First-principles data

compound, symmetry, theory, result
PtF2 (platinum(II) fluoride), Pbca, DFT-r2SCAN, ρ 9.69 g/cc; E_compound − E_competing phases 324 meV per atom; E_coh per atom 3.36 eV/atom
PdPtFe2, Pmmm, DFT-PBEsol, magnetic moment 1.63 μB/atom
Mn(OH)3·H2O, Pc, r²SCAN+rVV10, enthalpy of formation -1.30 eV/atom
NbZrTi2N4, P4/mmm, PET-OMat-S (machine-learned potential), volume 10.7 Å3/atom